According to DFT (r2SCAN), interstitial zinc diffusion in O2 Ti1 (#141) (anatase, doubly positive) has an E_mig for 3D diffusion of 0.64 eV.
According to hybrid DFT (HSE06), oxygen vacancy hopping in O3 Sr1 Ti1 (tetragonal, doubly positive) (remark: not checked against measurements) has a barrier height for a single migration step of 2.77 Å (shortest jump length) of 0.46 eV.
According to DFT (r2SCAN), interstitial indium diffusion in O2 Zr1 (monoclinic, triply positive) (remark: this method missed its lab check) has a ΔEm for migration in the (-1 0 2) plane of 2.17 eV.
At the RPA+ on r2SCAN's orbitals level, diffusion of oxygen-site sulfur via oxygen vacancies in Hf1 O4 Si1 (zircon-type, doubly positive) (remark: this method missed its lab check) shows a barrier to long-range migration in 3D of 2.52 eV.
At the DFT (r2SCAN) level, interstitial copper diffusion in O4 Si1 Zr1 (#141) (zircon-type, doubly positive, unpaired electrons: 1) shows a migration barrier Em in the [0 0 1] direction of 0.31 eV and a migration barrier ΔEm in all three dimensions (upper limit) of 2.31 eV.
At the RPA+ on r2SCAN's orbitals level, interstitial sodium diffusion in Te1 Zn1 (singly positive) (remark: this method missed its lab check) shows a barrier to long-range migration in 3D of 0.90 eV.
At the RPA+ on HSE06's orbitals level, interstitial tin diffusion in C1 Si1 (3C, net charge +4) (remark: this method missed its lab check) shows a barrier to long-range migration in 3D of 4.84 eV.
At the HSE06 on a learned potential's paths level, aluminum vacancy hopping in Al4 As1 Sb3 (#215) (ion charge: 3, path: the easiest) shows a migration barrier of 1.77 eV.
At the hybrid DFT (HSE06) level, interstitial cobalt diffusion in Ge1 O2 (#136) (rutile, triply positive) (remark: At the highest saddle the closed shell isn't the lowest electronic state; If the spin changes on the way, to 4 unpaired electrons, the barrier in r2SCAN in the smaller cell could be as low as 1.75 eV; If the spin changes on the way, to 2 unpaired electrons, the barrier in r2SCAN could be as low as 1.59 eV; If the spin changes on the way, to 2 unpaired electrons, the barrier in HSE06 could be as low as 1.46 eV) shows a migration barrier Em in the [1 -1 0] direction of 2.76 eV.
At the HSE06 on a learned potential's paths level, Se migration by the interstitial mechanism in Zn4Te3Se (P-43m) (path: the easiest) shows a migration barrier of 0.80 eV.
According to hybrid DFT (HSE06), V migration by the interstitial mechanism in In2O3 (Ia-3) (bixbyite, charge +3, unpaired electrons: 2) has an E_mig for 3D diffusion of 1.61 eV.
According to hybrid DFT (HSE06), interstitial vanadium diffusion in Si (doubly positive, unpaired electrons: 3) has a barrier to long-range migration in 3D of 1.55 eV.
According to r2SCAN+rVV10 on a learned potential's paths, interstitial sulfur diffusion in K2NiF4-type Ba2ZrS4 (path: the easiest) has a migration barrier of 0.46 eV.
At the DFT (r2SCAN) level, interstitial fluorine diffusion in Ge (singly negative) (remark: not checked against measurements) shows a barrier to long-range migration in 3D of 0.66 eV.
According to hybrid DFT (HSE06), interstitial nitrogen diffusion in Ga1 P1 (net charge 0, unpaired electrons: 1) has an E_mig for 3D diffusion of 1.44 eV.
At the r2SCAN on a learned potential's paths level, zinc vacancy hopping in Bi2 O5 Zn1 (#61) (ion charge: 2, path: the easiest) shows a migration barrier of 0.94 eV.
At the hybrid DFT (HSE06) level, interstitial sulfur diffusion in O2 Si1 (#154) (α-quartz, net charge 0) shows a migration barrier Em in the [0 0 1] direction of 1.02 eV.
According to RPA+ on r2SCAN's orbitals, Cu migration by the interstitial mechanism in HfO2 (monoclinic, charge +2, unpaired electrons: 1) (remark: this method missed its lab check) has a barrier to long-range migration in 3D of 3.28 eV.
According to HSE06 on a learned potential's paths, oxygen vacancy hopping in Cu3 O5 Sr2 (#65) (ion charge: -2, path: the easiest) has a migration barrier of 1.05 eV.
According to CCSD(T) embedded in RPA+, interstitial lithium diffusion in S2 W1 (bulk 2H, singly positive) (remark: The program warned of gap_may_close; this method missed its lab check) has a ΔEm for migration in the (0 0 1) plane of 0.57 eV.
According to RPA+ on HSE06's orbitals, interstitial sodium diffusion in O1 Zn1 (singly positive) (remark: this method missed its lab check) has a ΔEm for migration in the (0 0 1) plane of 1.08 eV.